DFT-r2SCAN predicts that a neutral Ni vacancy in Zr2NiP in P21/m (Ni-rich) has a unrelaxed formation energy of 1.88 eV. DFT-r2SCAN gives a neutral Al-site vacancy in BaAlGe in P-6m2, No. 187 (at the Al-rich extreme) a unrelaxed formation energy of 1.13 eV. DFT-r2SCAN predicts that a neutral Ga-site vacancy in Sc7Ga2Te2 in Imm2, No. 44 (at the Ga-rich extreme) has a unrelaxed formation energy of 3.06 eV and a change of net moment of 0.6 μB. DFT-r2SCAN predicts that a neutral Zn-site vacancy in BaZn5 in Cmcm, No. 63 (8g position, fractional coordinates 0.19, 0.77, 0.25, Zn-rich chemical potential) has a unrelaxed formation energy of 1.16 eV. DFT-r2SCAN predicts that a neutral Si vacancy in Co2FeSi in Fm-3m (Si-rich) (remark: ends as Co on Si's site beside a vacancy of Co) has a unrelaxed formation energy of 2.86 eV and a change of net moment of -1.6 μB. DFT-r2SCAN predicts that a neutral C-site vacancy in monoclinic Nb6C5 (2a site (0, 0, 0), C-rich conditions) has a unrelaxed formation energy of 1.39 eV and a change of net moment of 0.0 μB. DFT-r2SCAN predicts that a neutral O-site vacancy in SiO2 (silica) in Ibam, No. 72 (under O-rich conditions, 8j site with fractional coordinates 0.08, 0.29, 0) has a unrelaxed formation energy of 6.75 eV and a change of net moment of 0.0 μB. DFT-r2SCAN gives a neutral Sr-site vacancy in Sr3PdGa10O20 in C2/m, No. 12 (2a site (0, 0, 0), Sr-rich conditions) a unrelaxed formation energy of 11.06 eV. DFT-r2SCAN gives a neutral N-site vacancy in La4NS3Cl3 in P63mc, No. 186 (at the N-rich extreme) a unrelaxed formation energy of 4.63 eV and a change of net moment of 1 μB. DFT-r2SCAN predicts that a neutral Cu vacancy in covellite CuS in P63/mmc (site 2c at 1/3 2/3 0.25, Cu-rich) has a unrelaxed formation energy of 0.93 eV and a change of net moment of 0.0 μB. DFT-r2SCAN predicts that a neutral Al-site vacancy in 2H-copper aluminum oxide in P63/mmc, No. 194 (at the Al-rich extreme) has a unrelaxed formation energy of 11.18 eV. DFT-r2SCAN predicts that a neutral Mn-site vacancy in ZrMnSi2 in Pbam, No. 55 (8i site at (0.09, 0.75, 0.25), Mn-rich conditions) has a unrelaxed formation energy of 2.26 eV and a change of net moment of 2.1 μB. DFT-r2SCAN gives a neutral B vacancy in YIr4B4 in P42/n (B-rich) a unrelaxed formation energy of 1.78 eV and a change of net moment of 0.0 μB. DFT-r2SCAN predicts that a neutral Al-site vacancy in Ba3Al2Si2 in Immm, No. 71 (at the Al-rich extreme) has a unrelaxed formation energy of 2.02 eV. DFT-r2SCAN gives a neutral W-site vacancy in ordered W0.5Mo0.5 in Fd-3m, No. 227 (at the W-rich extreme) a unrelaxed formation energy of 3.50 eV and a change of net moment of 0.0 μB. r²SCAN+rVV10 predicts that a neutral Ta-site vacancy in Ta2NiSe7 in C2/m, No. 12 (4i site at (0.27, 0, 0.91), Ta-rich conditions) has a unrelaxed formation energy of 5.35 eV and a change of net moment of 0.0 μB. DFT-r2SCAN predicts that a neutral N-site vacancy in Zr4Zn2N in Fd-3m, No. 227 (at the N-rich extreme) has a unrelaxed formation energy of 4.88 eV and a change of net moment of 0.0 μB. r²SCAN+rVV10 predicts that a neutral Se-site vacancy in ordered WSe0.5S1.5 in Pm, No. 6 (at the Se-rich extreme) has a unrelaxed formation energy of 3.15 eV and a change of net moment of 0.0 μB. r²SCAN+rVV10 gives a neutral Hg-site vacancy in ordered Hg0.5Cd0.5Te in R3m, No. 160 (at the Hg-rich extreme) a unrelaxed formation energy of 2.00 eV and a change of net moment of 0.0 μB. DFT-r2SCAN gives a neutral B-site vacancy in orthorhombic ruthenium diboride (at the B-rich extreme) a unrelaxed formation energy of 1.28 eV and a change of net moment of 0.0 μB. r²SCAN+rVV10 predicts that a neutral Sb-site vacancy in Na8SnSb4 in Fd-3m, No. 227 (at the Sb-rich extreme) has a unrelaxed formation energy of 1.92 eV. DFT-r2SCAN gives a neutral Se-site vacancy in CdAl4P4Se in R3m, No. 160 (at the Se-rich extreme) a unrelaxed formation energy of 3.59 eV and a change of net moment of 0.0 μB. DFT-r2SCAN gives a neutral O-site vacancy in BaIrO5 in P-1, No. 2 (2i site at (0.18, 0.71, 0.15), O-rich conditions) a unrelaxed formation energy of 1.62 eV and a change of net moment of 0.0 μB. DFT-r2SCAN gives a neutral Mg vacancy in MgSnN2 in Pna21 (Mg-rich) a unrelaxed formation energy of 7.70 eV and a change of net moment of 2 μB. DFT-r2SCAN predicts that a neutral Sr vacancy in SrHg3 in P63/mmc (Sr-rich) has a unrelaxed formation energy of 2.40 eV. DFT-r2SCAN predicts that a neutral Zn-site vacancy in B2 ErZn (at the Zn-rich extreme) has a unrelaxed formation energy of 1.50 eV. DFT-r2SCAN gives a neutral La-site vacancy in LaCu2Si2 in I4/mmm, No. 139 (at the La-rich extreme) a unrelaxed formation energy of 5.20 eV and a change of net moment of 0.0 μB. DFT-r2SCAN predicts that a neutral Ge-site vacancy in TiGeO4 in Cmmm, No. 65 (at the Ge-rich extreme) has a unrelaxed formation energy of 12.83 eV and a change of net moment of 2 μB. DFT-r2SCAN predicts that a neutral Sr-site vacancy in SrNi4Sn2 in I4/mcm, No. 140 (at the Sr-rich extreme) has a unrelaxed formation energy of 2.87 eV and a change of net moment of 0.0 μB. DFT-r2SCAN predicts that a neutral La-site vacancy in La2Au4Ga3Al in P-4m2, No. 115 (at the La-rich extreme) has a unrelaxed formation energy of 4.33 eV. DFT-r2SCAN gives a neutral Zr-site vacancy in alpha-zirconium monosilicide in Pnma, No. 62 (at the Zr-rich extreme) a unrelaxed formation energy of 4.22 eV and a change of net moment of 0.0 μB. DFT-r2SCAN gives a neutral Ti-site vacancy in Ti8C5 in R-3m, No. 166 (Ti-rich growth conditions, 6c site at fractional coordinates (0, 0, 0.24)) a unrelaxed formation energy of 4.77 eV and a change of net moment of 0.0 μB.